{"compound": "Rh2(SO4)3", "space_group": "R-3", "method": "r2SCAN + spin-orbit coupling", "remark": "The holes are so heavy that they may hop rather than move in bands, which the calculation assumes", "intrinsic Seebeck coefficient at 900 K with DOS scattering [uV/K]": -475}
{"compound": "SrGa2Te4", "space_group": "Cccm", "method": "HSE06 + spin-orbit coupling", "intrinsic Seebeck coefficient at 600 K with DOS scattering [uV/K]": -686, "intrinsic Seebeck coefficient at 900 K with DOS scattering [uV/K]": -488}
{"compound": "MgZrN2", "space_group": "I41/amd", "method": "HSE06 + spin-orbit coupling", "intrinsic Seebeck coefficient at 900 K with DOS scattering [uV/K]": -842}
{"compound": "Y2MgGe2", "space_group": "P4/mbm", "method": "r2SCAN + spin-orbit coupling", "remark": "The undoped crystal's own electrons and holes change the coefficient by 10 μV/K or more up to 10²¹ per cm³ at 300 K, up to 10²¹ at 600 K and up to 10²¹ at 900 K, and the second set's often at heavier doping and lower temperature too. Those values hang on the overlap, and on giving electrons and holes the same relaxation time. r2SCAN can close a real gap. HSE06 gives these bands no gap", "intrinsic Seebeck coefficient at 300 K with DOS scattering [uV/K]": 6, "intrinsic Seebeck coefficient at 600 K with DOS scattering [uV/K]": 9, "intrinsic Seebeck coefficient at 900 K with DOS scattering [uV/K]": 9}
{"compound": "LaBiO4", "space_group": "C2/c", "method": "r2SCAN + spin-orbit coupling", "remark": "The undoped crystal's own electrons and holes change the coefficient by 10 μV/K or more up to 10¹⁸ per cm³ at 900 K, and the second set's often at heavier doping and lower temperature too. Those values hang on the gap, and on giving electrons and holes the same relaxation time. r2SCAN usually makes a gap too narrow. HSE06 gives these bands a gap of 2.49 eV", "intrinsic Seebeck coefficient at 900 K with DOS scattering [uV/K]": -780}
{"compound": "ScPt2Si", "space_group": "Cmcm", "method": "r2SCAN + spin-orbit coupling", "remark": "The undoped crystal's own electrons and holes change the coefficient by 10 μV/K or more up to 10²¹ per cm³ at 300 K, up to 10²¹ at 600 K and up to 10²¹ at 900 K, and the second set's often at heavier doping and lower temperature too. Those values hang on the overlap, and on giving electrons and holes the same relaxation time", "intrinsic Seebeck coefficient at 300 K with DOS scattering [uV/K]": 6, "intrinsic Seebeck coefficient at 600 K with DOS scattering [uV/K]": 14, "intrinsic Seebeck coefficient at 900 K with DOS scattering [uV/K]": 16}
{"compound": "CaRhIn4", "space_group": "Pmma", "method": "r2SCAN + spin-orbit coupling", "remark": "The undoped crystal's own electrons and holes change the coefficient by 10 μV/K or more up to 10²¹ per cm³ at 300 K, up to 10²¹ at 600 K and up to 10²¹ at 900 K, and the second set's often at heavier doping and lower temperature too. Those values, of which some even have their sign reversed, hang on the overlap, and on giving electrons and holes the same relaxation time. HSE06 gives these bands no gap", "intrinsic Seebeck coefficient at 300 K with DOS scattering [uV/K]": -9, "intrinsic Seebeck coefficient at 600 K with DOS scattering [uV/K]": -17, "intrinsic Seebeck coefficient at 900 K with DOS scattering [uV/K]": -23}
{"compound": "SnS2", "space_group": "Fd-3m", "method": "r2SCAN + spin-orbit coupling", "intrinsic Seebeck coefficient at 900 K with DOS scattering [uV/K]": -845}